Mg2MnTiN4 [P2/m]; DFT (r2SCAN) (remark: has imaginary modes); most imaginary phonon frequency -67 cm-1; highest phonon frequency 723 cm-1